Compound; Space group; Theory; Result
niobium monoxide (NbO); Pm-3m; GGA-PBE; "unit cell volume 77.40 Å³; number of atoms in the cell 6"
Sc3Ir2; I4/mmm; r2SCAN+rVV10; "unit cell volume 187.4 Å³; number of atoms in the cell 10; volume per atom 18.74 Å³"
Ti4CuAg; P4/mmm; r²SCAN; "unit cell volume 96.84 Å³; number of atoms in the cell 6; volume per atom 16.14 Å³"
Nb2Al2CN3; Cmmm; GGA-PBEsol; volume of the unit cell (16 atoms) 158.8 Å³
Sr3Ga2O6; R-3m; r²SCAN; unit cell volume (hexagonal axes, Z = 9) 1609 Å³
Re3Ru5; Pmm2; LDA; "cell volume 109.0 Å³; number of formula units Z 1"
Zn3SiO5; P4/nmm; PET-OMAD-S (machine-learned potential); "unit cell volume 189.7 Å³; number of formula units Z 2; volume per atom 10.54 Å³"
SrAg2S2; P-3m1; GGA-PBEsol; "volume of the unit cell 106.4 Å³; number of formula units Z 1"
Ni2SbSe3; R-3m; r2SCAN+rVV10; "unit cell volume (hexagonal axes, Z = 6) 699.5 Å³; volume per atom 19.43 Å³"
LiAsCl6; R-3; r2SCAN+rVV10; "cell volume V (hexagonal axes) 526.1 Å³; number of formula units Z 3; volume per atom 21.92 Å³"
γ-TeO2; P212121; MACE-MPA-0 (machine-learned potential); "unit cell volume 203.7 Å³; number of formula units Z 4; volume per atom 16.98 Å³"
TiNbAl6; C2/m; GGA-PBEsol; unit cell volume (16 atoms) 250.4 Å³
Sb3GaSe4Te2; Cm; r2SCAN+D3(BJ); "cell volume 559.1 Å³; number of atoms in the cell 20"
Ni2Fe; P2/m; GGA-PBEsol; "conventional cell volume (Z = 2) 63.92 Å³; volume per atom 10.65 Å³"
Na3Ni2HfO6; C2/m; r2SCAN+U; conventional cell volume (24 atoms) 260.2 Å³
BaMn2P2; I4/mmm; r²SCAN; "volume of the conventional unit cell 212.9 Å³; number of formula units Z 2"
ZrNb2WP4; Pmm2; PET-OMat-S (machine-learned potential); volume of the unit cell (8 atoms) 130.5 Å³
CsRbSrSn2S4; Cm; HSE; unit cell volume (Z = 2) 575.1 Å³
GdCoGaAl3; Pmma; PBE+U; unit cell volume (12 atoms) 206.6 Å³
orthorhombic lanthanum gallate; Pnma; r²SCAN; "volume of the unit cell 236.4 Å³; number of atoms in the cell 20"
rock-salt boron arsenide; -; GFN1-xTB (tight binding); unit cell volume (8 atoms) 91.69 Å³
LaRuF7; P2/c; r2SCAN+rVV10; "volume of the conventional unit cell 221.4 Å³; number of atoms in the cell 18; volume per atom 12.30 Å³"
Pd20Ag3Au; I4/mmm; GGA-PBEsol; cell volume (48 atoms) 714.6 Å³
LiAsO3; Pnma; r²SCAN; cell volume V (Z = 4) 168.6 Å³